Calculated properties

| formula | symmetry | case | theory | remark | result |
|---|---|---|---|---|---|
| CuPtSb | Cmce | - | r2SCAN+D3(BJ) | - | density of states within about 0.4 eV of the Fermi level 0.357 states/eV per atom |
| orthorhombic CuMgO4V | Cmcm | - | r²SCAN | - | elastic constant (C44) 55.8 GPa; elastic constant (C55) 46.5 GPa; elastic constant (C66) 45.4 GPa |
| C3Nb4Si MAX phase | - | - | r²SCAN | - | bulk modulus 253 GPa |
| trigonal I6Na2Te | P-31m | - | r2SCAN+rVV10 | - | bulk modulus 18 GPa |
| Rb3NaV2Cl9 | C2/m | - | r2SCAN+U+rVV10 | - | mean spins with what they induce (V) 2.5 μB |
| orthorhombic B4Zr3 | Immm | - | r²SCAN | - | shear modulus 169 GPa; Young's modulus 395 GPa; Poisson ratio 0.17; density 6.20 g/cm³; hydrostatic bulk modulus 196 GPa; universal anisotropy index 0.11 |
| hexagonal As3P3Sc10 | P-62m | - | r²SCAN | - | states at the Fermi level per eV per atom of its element (Sc 3d) 0.94; states at the Fermi level per eV per atom of its element (As 4s) 0.005; states at the Fermi level per eV per atom of its element (As 4p) 0.062; states at the Fermi level per eV per atom of its element (P 3p) 0.061 |
| tetragonal AsBaFMg | P4/nmm | Cr substitutional on Mg (CrMg) | r2SCAN with HSE06 band edges | - | transition level above valence band (+2/+1) 0.30 eV; transition level below conduction band (+2/+1) 1.90 eV; transition level above valence band (+1/0) 0.80 eV; transition level below conduction band (+1/0) 1.40 eV; transition level above valence band (0/-1) 1.31 eV; transition level below conduction band (0/-1) 0.89 eV |
| monoclinic O4Y2 | C2/m | N substitutional on O (NO), 4i site at (0.41, 0, 0.56), in equilibrium with the host's decomposition products | r2SCAN with HSE06 band edges | - | formation energy with Fermi level in mid gap 4.11 eV |
| monoclinic O6RuScSr2 | C2/m | - | r²SCAN | - | elastic constant (C11) 286 GPa; elastic constant (C12) 92.8 GPa; elastic constant (C13) 117 GPa; elastic constant (C22) 283 GPa; elastic constant (C23) 114 GPa; elastic constant (C33) 279 GPa |
| GeAsSe | C2/m | Cl on Se's site, in the growth that favours it most | r2SCAN+rVV10 with HSE06 band edges | further charges may be stable | formation energy with Fermi level at valence band top (charge +1) 0.58 eV; formation energy with Fermi level at valence band top (charge 0) 1.25 eV; formation energy with Fermi level at valence band top (charge -1) 1.81 eV |
| monoclinic O5SrTi2 | C2 | (100)-oriented surface, top layer O, then Sr and, on the other side, top layer O, then TiO | r²SCAN | - | mean surface energy 0.89 J/m²; mean tensile surface stress averaged over directions 2.8 N/m |
| hexagonal Bi2Mn6Ni | P-62m | (10-10) plane strained biaxially by -2% | optB88-vdW | - | magnetic moment 0.04 μB/atom |
| C15 Ir2U | - | - | r²SCAN | - | sizes of spin moments (with spin-orbit coupling, U) 1.70 μB; sizes of spin moments (with spin-orbit coupling, Ir) 0.14 μB; net spin moment (with spin-orbit coupling) 1.66 μB per formula unit |
| monoclinic IrMg17Zn11 | Cm | - | r²SCAN | - | electrons per atom (filled shells, Ir 5d) 8.7; band centre from the Fermi level (filled shells, Ir 5d) -2.53 eV; electrons per atom (filled shells, Zn 3d) 10; band centre from the Fermi level (filled shells, Zn 3d) -7.64 eV |
| cubic C6CoCs2KN6 | Fm-3m | - | GGA-PBEsol | doubtful: two programs disagree under PBEsol | electron effective mass 5.03 m_e |
| C2/m Al2O3(100) on Pca21 Bi2MoO6(110) | - | - | r2SCAN+rVV10 with HSE06 band edges | - | valence offset (film less substrate) -0.40 eV; conduction offset (film less substrate) 3.19 eV |
| a-Ga21Te79 | - | - | r2SCAN+rVV10 | - | density 5.510 g/cm³; Young's modulus 21.985 GPa; mean coordination 2.745; mean bond length 2.730 Å; formation energy -0.101 eV/atom |
| triclinic C24H16Au2N8Pt | P-1 | - | r2SCAN+rVV10 | - | volume 10.7 Å³/atom |
| CoAsS | P213 | - | HSE06 + spin-orbit coupling | - | undoped Seebeck coefficient with scattering by density of states (900 K) 851 μV/K |
| K2SI3Br3 | Fmm2 | +2.4% biaxial strain in the (001) plane | PBEsol+D3 | doubtful | hole mass (harmonic mean over directions) 0.825 m_e |
| monoclinic P5Sb | P21/m | - | r²SCAN | - | plasma frequency 1.29 eV; rms Fermi velocity 3.59 ×10⁵ m/s; resistivity times mean free path 112 ×10⁻¹⁶ Ω m²; lowest plasma frequency 1.08 eV; highest plasma frequency 1.39 eV; resistivity times mean free path along best axis 96.3 ×10⁻¹⁶ Ω m² |
| C28H22Cl4N2Pt | P-1 | - | r2SCAN + spin-orbit coupling | - | valence spin splitting 0.00 meV; valence spin splitting coefficient α 0.00 eV Å; conduction spin splitting 0.00 meV; conduction spin splitting coefficient α 0.00 eV Å |
| Na2LiNp3Se6 | C2/m | - | r2SCAN+rVV10 shifted to the HSE06 gap | - | calculated onset above band gap 0.33 eV; onset of direct absorption at 10 per μm 1.86 eV; direct absorption at 589 nm 18 per μm; efficiency of an ideal solar cell 0.5 μm thick by direct absorption 22.5 % |
| Y2In2AlSn3 | Pmmm | - | r²SCAN | - | mean Bader charge (Y) 1.51 e; mean Bader charge (In) -0.38 e; mean Bader charge (Al) -0.23 e; mean Bader charge (Sn) -0.68 e |
| Ag5Br2F5 | P-1 | - | r2SCAN shifted to the HSE06 gap | - | calculated onset above band gap 0.01 eV; onset of direct absorption at 10 per μm 0.61 eV; direct absorption at 589 nm 21 per μm; efficiency of an ideal solar cell 0.5 μm thick by direct absorption 17.1 % |
| hexagonal Nb2GaC(0001) on a bcc W(110) substrate | - | - | r2SCAN+rVV10 | - | work of separation 5.60 J/m²; shortest distance across 2.65 Å; contact potential -0.212 eV |
| tetragonal AuIn3Ti4 | P4/mmm | using the Zr4AuIn3 cell parameters | r²SCAN | - | calculated band gap 0.00 eV |
| IrAsTe | P213 | (001) surface, 12.3 Å film | r²SCAN | - | surface electron affinity 4.55 eV |
| CuNb2O6 | Pbcn | - | r²SCAN | - | field gradient Vzz (Cu) -15.8 ×10²¹ V/m²; field gradient's asymmetry (Cu) 0.03; quadrupole coupling size (Cu) 84.2 MHz; highest NQR line (Cu) 42.1 MHz; field gradient Vzz (Nb) 3.95 ×10²¹ V/m²; field gradient's asymmetry (Nb) 0.29 |
| rhombohedral AsBi2Te | R-3m | (10-10)-oriented surface, film thickness 3.9 Å | r2SCAN+SOC | doubtful | density of states within about 0.2 eV of the Fermi level 0.530 states/eV per atom |
| ZnZrF6 | Fm-3m | - | r²SCAN | - | mean Bader basin volume (Zn) 8.4 Å³; mean Bader basin volume (Zr) 9.9 Å³; mean Bader basin volume (F) 16.4 Å³ |